SnSiO4 [F-43m]
functional: PBEsol
unit cell volume: 537.8 Å³
number of formula units Z: 4

Hf4Zr2FeAs2 [Amm2]
functional: PBEsol
unit cell volume: 330.5 Å³
number of formula units Z: 2

pyrite-type GeO2
functional: LAK
unit cell volume: 105.4 Å³
number of atoms in the cell: 12
volume per atom: 8.779 Å³

K2Li4BiAs [Pmm2]
functional: PET-OMat-S (machine-learned potential)
unit cell volume: 213.7 Å³
number of formula units Z: 1
volume per atom: 26.72 Å³

ZnMgO2 [I-42d]
functional: TPSSh
unit cell volume: 191.2 Å³
number of formula units Z: 4
volume per atom: 11.95 Å³

Au3Pd3V2 [Fmmm]
functional: OFR2
unit cell volume: 492.7 Å³
number of formula units Z: 4

Zn3Ru6TaZr2 [Cmmm]
functional: r2SCAN+SOC
unit cell volume (Z = 2): 361.2 Å³

La2AsN [P4/mmm]
functional: PBEsol+D3(BJ)
unit cell volume (4 atoms): 92.24 Å³
volume per atom: 23.06 Å³

Pu2NpNa3Se6 [C2/m]
functional: r2SCAN+rVV10
unit cell volume: 635.0 Å³
number of formula units Z: 2

Ti5Ge [Cmmm]
functional: r2SCAN+SOC
unit cell volume (Z = 2): 197.3 Å³

LiPdH [P4/mmm]
functional: PET-OMat-S (machine-learned potential)
unit cell volume: 30.85 Å³
number of atoms in the cell: 3

Ba3Sr [Fm-3m]
functional: PBEsol
unit cell volume: 902.5 Å³
number of atoms in the cell: 16

Ge2ZrSiN4 [I-4]
functional: PBEsol
unit cell volume (Z = 2): 223.9 Å³

CoTi3Hf3Sb2 [P-62m]
functional: LDA
unit cell volume: 162.5 Å³
number of formula units Z: 1

rock-salt LuTe [Fm-3m]
functional: PBEsol
unit cell volume (Z = 4): 210.7 Å³
volume per atom: 26.34 Å³

Ni4CoMnMg2N2 [I4/mmm]
functional: SevenNet-0 (machine-learned potential)
remark: not the ground state
unit cell volume (Z = 2): 227.6 Å³